| crystal | symmetry | case | functional | enthalpy of formation [eV/atom] |
|---|---|---|---|---|
| CuIrAl4 | P4/mmm | 1 + 1 superlattice | BEEF-vdW | -0.41 |